With r²SCAN+rVV10, we obtain for SiSe2 (space group #140) an E_hull of 30 meV per atom, an E_coh of 3.88 eV atom⁻¹ and a ρ of 3.42 g/cm³. As measured, SiSe2 (Ibam) has a density of 3.65 g/cm³. As measured, SiSe2 (phase not stated) has a cohesive energy of 3.61 eV per atom (heats of formation).